{"formula": "Bi3Fe5O12", "sg": "R3c", "case": "double counting: following, bands: pbesol, kelvin: 600, wavelength: 633", "xc": "PBEsol+DMFT at 600 K with no U on the anions, paramagnetic, at long wavelengths", "long-wavelength refractive index from DMFT": 2.37}